CaS3Y2 in C2/m, monoclinic | DFT-r2SCAN | lowest principal plasma energy 4.19 eV | ratio of the two largest principal plasma energies (smaller/larger) 0.99 | solar absorptance of a flat surface 33 % | light transmittance τv of a layer of thickness 10 nm under daylight illumination 87 % | plasmonic quality factor −ε1/ε2 at 633 nm 2.88 | power reflection coefficient at 633 nm 77 %
full-Heusler AlCo2Fe | DFT-r2SCAN | lowest principal plasma energy 5.73 eV | ratio of the two largest principal plasma energies (smaller/larger) 1 | solar absorptance of a flat surface 42 % | light transmittance τv of a layer of thickness 10 nm under daylight illumination 10 % | plasmonic quality factor −ε1/ε2 at 633 nm 0.00 | power reflection coefficient at 633 nm 60 %